Calculated properties

lanthanum yttrium tantalum oxide (LaYTa₂O₈) [P1, no. 1] by DFT-PBE => unit cell volume 150.7 Å³, number of formula units Z 1